Computed values

Cs$_2$Mg$_3$Te$_4$ (#72) by r2SCAN+rVV10 -> mean Bader atomic volume of cesium 40.3 Å^3, mean Bader atomic volume of magnesium 7.4 Å^3, mean Bader atomic volume of tellurium 58.4 Å^3
Co$_4$MnTi$_5$ (#123) by r²SCAN -> bulk modulus B$_0$ 166 GPa
Br$_3$CsInLi (#11) by r2SCAN+rVV10 -> hull distance 69 meV per atom, E$_{coh}$ 3.04 eV/atom, D$_{calc}$ 3.59 g/cc
alpha-quartz O$_2$Si, Hf$_\text{Si}$–S$_\text{O}$ by HSE (remark: Hf_Si–S_O(+3) may not be converged; S_O(+2) may not be converged; the host may rearrange around S_O(+2)) -> binding energy E$_b$ for Hf$_\text{Si}^{0}$ + S$_\text{O}^{+2}$ + h⁺ -> (Hf$_\text{Si}$–S$_\text{O}$)$^{+3}$ (positive if bound) 2.54 eV
B$_2$C$_2$Pr (#127) by r²SCAN -> G 127 GPa, elastic modulus (E) 306 GPa, Poisson ratio 0.21, D$_{calc}$ 5.47 g/cc, incompressibility K 159 GPa, universal anisotropy 0.67
Na3Ni(CO3)(PO4) (P21/m) by r2SCAN+U and HSE06 -> ε$_s$ 6.3
Al$_5$SrY$_4$ (#123) by r²SCAN -> G 33.5 GPa, elastic modulus (E) 83.7 GPa, Poisson ratio 0.25, D$_{calc}$ 3.89 g/cc, incompressibility K 55.9 GPa, universal anisotropy 3.6
AgAuSr$_2$ (#38) by r²SCAN -> λ at the reflectance dip 520 nm, reflectivity at the dip 47 %
Rb3PbPu3Se8 (R-3m) by r2SCAN+rVV10 -> mean Bader atomic volume of rubidium 29.5 Å^3, mean Bader atomic volume of lead 25.8 Å^3, mean Bader atomic volume of plutonium 20.8 Å^3, mean Bader atomic volume of selenium 38.4 Å^3
BiLi$_4$O$_6$Sc (#5) by r2SCAN with spin–orbit coupling -> spin splitting of the valence band 1 meV, spin splitting Δ$_{CB}$ 0.00 meV
Fe$_{13}$O$_{14}$ (#148) by r2SCAN+U -> Drude plasma frequency 0.30 eV, root-mean-square Fermi velocity 0.24 ×10⁵ m/s, ρ$_{0λ}$ product 147 ×10⁻¹⁶ Ω m², lowest free-carrier plasma energy 0.14 eV, largest principal value of ω$_p$ 0.36 eV, resistivity–mean free path product along the best axis 108 ×10⁻¹⁶ Ω m²
C10H16N2O7 (P1) by r2SCAN+rVV10 -> hull distance 149 meV per atom, E$_{coh}$ 4.66 eV/atom, D$_{calc}$ 1.49 g/cc
Co21B6Sb2 (Fm-3m) by r²SCAN -> average Co Bader charge 0.10 e, average B Bader charge -0.47 e, average Sb Bader charge 0.40 e
AlNbMo4 (P-3m1) by r²SCAN -> lowest zone-centre optic mode frequency (negative when imaginary) 163.2 cm⁻¹
In$_4$SbTe$_3$ (#139) by GGA-PBEsol -> calculated energy gap 0.00 eV
BaO$_8$P$_2$Th (#15), neutral v$_\text{O}$ defect (site 2 of 4), 48-atom cell by r²SCAN -> average displacement of first-nearest-neighbor atoms away from the defect site -0.217 angstrom, maximum atomic displacement in the host lattice 0.235 angstrom